Computed values

At the DFT (PBEsol) level, La4 Mg4 N4 O3 S1 (Cm) (+3% (001) biaxial strain) shows a volume of 17.4 Å3/atom.
At the r²SCAN+rVV10 level, I4/mmm Pt2Si(112) on P4/nmm WO3(001) shows a smallest cross-interface atomic separation of 1.68 angstrom and an interface dipole barrier of -1.00 eV.
At the r²SCAN+U+rVV10 level, Cs2WBr4Cl2 (C2/m) shows an E above hull of 25 meV/atom and a theoretical density of 4.80 g cm⁻³.
At the DFT (r2SCAN) level, Eu1 Fe4 K1 P4 (P4/mmm) shows a K-site V_zz of -1.32 ×10²¹ V/m², a K quadrupolar asymmetry parameter η_Q of 0.01, a modulus of the potassium nuclear quadrupole coupling e²Qq/h of 1.93 MHz, a frequency of the uppermost K NQR line of 0.965 MHz, a Eu-site V_zz of -3.22 ×10²¹ V/m² and a Eu quadrupolar asymmetry parameter η_Q of 0.12.
According to hybrid DFT (HSE06), the carbon-magnesium pair (C_O–Mg_Si) in α-quartz SiO2 (remark: the host may rearrange around Mg_Si(0)) has a pair binding energy for neutral pair from neutral constituents (positive = bound) of 5.00 eV.
At the r²SCAN+U level, Ba1 Co1 O5 Ta1 (C2/c) shows a band gap pressure coefficient of -1.0 meV/GPa, a calculated bandgap volume deformation potential α_V of 0.10 eV, a logarithmic volume derivative of the magnetic moment of 0.01 and a B of 101 GPa.
According to hybrid DFT (HSE06), the (111) facet of Cu3 Sn1 (Pm-3m) (t_film = 4.4 Å) has a D(E) averaged from about 0.2 eV below to about 0.2 eV above E_F of 0.540 states/eV per atom.
At the DFT (r2SCAN) level, Ca1 Ga2 Mg1 (Pnma) shows a density of electronic states at ε_F of 0.39 per eV per atom.
According to hybrid DFT (HSE06), the oxygen-fluorine pair (O_F–F_i) in fluorite CaF2 (remark: O_F–F_i(+1) has rearranged away from the named sites) has a M_tot (q = +1) of 1 Bohr magnetons.
At the MS-PBEl level, Ag1 Fe1 O6 Sr2 (R-3) shows a net magnetization of 0.35 μB/atom.
At the r²SCAN+rVV10 level, Bi3 La12 Pd1 Se8 (C2/m) shows a G-modulus of 33 GPa and a Young's modulus (Y) of 86 GPa.
At the DFT (r2SCAN) level, the (10-10) facet of Nb7 S8 (P3m1) (2 S termination above Nb) shows a WF of 4.66 eV.
At the hybrid DFT (HSE06) level, Co2 F1 O3 (Cmcm) shows a calculated energy gap of 1.02 eV.
According to r²SCAN with HSE06 band edges, a hydrogen interstitial defect in B1 Cu1 S1 Se1 (Cc) (growth conditions most conducive to defect formation) has a formation energy ΔE_f with the Fermi level at the center of the bandgap of 1.65 eV.
At the HSEsol level, Ba16 Se32 Ti7 Zr1 (Cm) shows a net magnetization of 0.00 μB/atom.
At the DFT (r2SCAN) level, NbRh2Pd (P4/mmm) shows a G-modulus of 122 GPa, a Young's modulus (Y) of 315 GPa, a Poisson's ratio (μ) of 0.29, a theoretical density of 11.4 g cm⁻³, a B of 254 GPa and a universal anisotropy index A^U of 0.33.
According to r²SCAN+U, beta-MnB4O7 has a Δa/a (%) per 1% ΔV/V of 0.27, a percent change in lattice parameter b per 1% change in volume of 0.37 and a percentage change in lattice constant c for a volume change of 1% of 0.35.
At the DFT (r2SCAN) level, Bi2 Hf2 Ti3 (C2/m) shows a Hf 5d electron count per atom (filled states) of 3.1, an occupied Hf 5d band centre relative to E_F of -1.78 eV, a Ti 3d electron count per atom (filled states) of 2.9, an occupied Ti 3d band centre relative to E_F of -1.39 eV, a Bi 6s electron count per atom (filled states) of 1.6 and an occupied Bi 6s band centre relative to E_F of -11.90 eV.
According to r²SCAN+rVV10, a PtS (101)/HfS3 (001) junction has an ideal work of separation (W_sep) of 0.34 J m⁻², a smallest cross-interface atomic separation of 2.54 angstrom and an interface dipole barrier of 0.87 eV.
According to hybrid DFT (HSE06), C24H20N2O10 (P1) has a calculated energy gap of 3.26 eV.
According to DFT (r2SCAN), Al2 As1 Rh5 (Pbam) has a rhodium 4d density of states at the Fermi energy per eV per rhodium atom of 1.00, an aluminum 3p density of states at the Fermi energy per eV per aluminum atom of 0.065, an arsenic 4s density of states at the Fermi energy per eV per arsenic atom of 0.025 and an arsenic 4p density of states at the Fermi energy per eV per arsenic atom of 0.15.
At the HSE06+D3 level, a sheet of HfTeSe4 (C2/m) (2 layers) (remark: doubtful: the k-points may have missed a band edge, or a crossing of bands) shows a surface ionization potential (IP) of 5.82 eV.
According to DFT (r2SCAN), As1 Co2 Ge1 Sr1 (I4mm) has a Bader partial charge averaged over Sr sites of 1.40 e, a Bader partial charge averaged over Co sites of -0.06 e, a Bader partial charge averaged over Ge sites of -0.48 e and a Bader partial charge averaged over As sites of -0.80 e.
According to hybrid DFT (HSE06), carbon on the lanthanum site in A-La2O3 (remark: C_La can rearrange into a lower defect) has a M_tot (q = +1) of 0 Bohr magnetons.
According to DFT (r2SCAN), SrCoIrGe2 (I-4m2) has a ρλ along the worst axis of 28.7 ×10⁻¹⁶ Ω m².
At the r²SCAN+rVV10 level, CsKGeTe3 (P-1) shows an E above hull of 32 meV/atom, a cohesive energy E_c of 2.97 eV atom⁻¹, a theoretical density of 4.23 g cm⁻³ and a heat of formation with spin-orbit effects included of -0.761 eV atom⁻¹.
At the SG4 level, In1 N3 W1 (Pmc21) (in the YWN3 lattice) shows a median ħω of optical transitions of 3.616 eV.
At the DFT (r2SCAN) level, B3 Ir3 Sc1 (P63/m) shows a ρλ along the worst axis of 53.6 ×10⁻¹⁶ Ω m².
According to BSE on r²SCAN, C1 O1 S1 (R3m) has a linear dichroism in O K-edge XAS of 9.00 Mb and a redshift of the first oxygen K-edge peak from the conduction band onset by the Bethe-Salpeter equation of 5.4 eV.
At the SevenNet-0 (machine-learned potential) level, Al2 Co3 Zr1 (P4/mmm) shows a shear modulus (VRH average) of 51.64 GPa, a Young's modulus (Voigt–Reuss–Hill average) of 140.7 GPa, a C11 of 222.1 GPa, a C12 of 146.9 GPa, a C13 of 145.5 GPa and a C33 of 211.5 GPa.
According to DFT (r2SCAN), KPt2S3 (R-3m) (at 300 K) has a cubic anharmonic force as a percentage of the harmonic force at classical thermal displacements of 16, a percent of heat-carrying phonon scattering due to four-phonon processes of 11 and a 100 × κ_C/(κ_P + κ_C) of 4.
According to r²SCAN+rVV10, Pd1 S4 Sn1 (P2/m) has a G-modulus of 25.2 GPa, a Young's modulus (Y) of 63.0 GPa, a Poisson's ratio (μ) of 0.25, a theoretical density of 4.75 g cm⁻³, a B of 27.5 GPa and a universal anisotropy index A^U of 5.9.